GGA-PBE predicts that CrP2O6 in I4122 has a net magnetic moment of 4.00 μB/formula unit.
r2SCAN+U predicts that TlMnIn₂O₆ in P1 has a net magnetic moment of 0.00 μB/formula unit.
SCAN predicts that Fe4Co3Ni in P4/mmm has a magnetic moment of 18.44 μB/formula unit.
r²SCAN predicts that Sr₃Cu₂Al₂O₅S₂ in I4/mmm has a magnetic moment of 0.00 μB/formula unit.
AM05 gives SrRuO3 in Imma a total magnetic moment per formula unit of 1.75 μB.
r2SCAN+rVV10 gives Ta₂I₇Br in Cm a magnetic moment of 0.00 μB/formula unit.
GGA-PBEsol predicts that hexagonal Laves phase MgIr₂ has a total magnetic moment per formula unit of 0.00 Bohr magnetons.
GGA-PBE gives L12 YPd₃ a magnetic moment of 0.00 μB per formula unit.
r²SCAN gives Y₄Ti₄Sn₃Ge in I4mm (remark: another spin order may be lower) a total magnetic moment of 2.26 μB/formula unit.
GGA-PBEsol predicts that Mn₂Ir₄InAl in P4/mmm (remark: another spin order may be lower) has a magnetic moment of 8.06 μB per formula unit.
r2SCAN+rVV10 gives KLaSiSe₄ in P2₁ a total spin moment of 0.00 μB/formula unit.
r2SCAN+rVV10 predicts that Ga₄As₄H₄IBr₃ in Pm has a net moment of 0.00 μB/formula unit.